Computed values

With r2SCAN+rVV10 with HSE06 band edges, we obtain for Fm-3m Rh(110) on P63/mmc BN(0001) (remark: this method failed a lab check: a barrier's change between two metals on one substrate) a Schottky barrier to the conduction band of 2.51 eV and a Schottky barrier to the valence band of 3.01 eV.
With r2SCAN+rVV10 with HSE06 band edges, we obtain for orthorhombic Ru4Si3(001)/trigonal Pr2O2S(01-11) (remark: this method failed a lab check: a barrier's change between two metals on one substrate; 4f levels left out) a Schottky barrier to the conduction band of 1.43 eV and a Schottky barrier to the valence band of 2.45 eV.
Calculations on cubic ScPt3(100)/monoclinic ZnAs2(100) with r2SCAN+rVV10 with HSE06 band edges (remark: this method failed a lab check: a barrier's change between two metals on one substrate) yield a Schottky barrier to the conduction band of 0.51 eV and a Schottky barrier to the valence band of 0.37 eV.
With r2SCAN+rVV10 with HSE06 band edges, we obtain for the interface between Ni(001) and WO3(010) (monoclinic tungsten trioxide type) a Schottky barrier to the conduction band of 0.01 eV.